With r²SCAN+rVV10, we obtain for Sn3SbTe2 (space group Immm) a g(E<sub>F</sub>) of 0.42 per eV per atom.
With r²SCAN with HSE06 band edges, we obtain for a carbon-for-phosphorus substitution (C<sub>P</sub>) in Zn<sub>2</sub>SnSiP<sub>4</sub> (space group No. 82) an ε(0/-) − E<sub>v</sub> of 0.04 eV and an E<sub>c</sub> − ε(0/-) of 1.91 eV.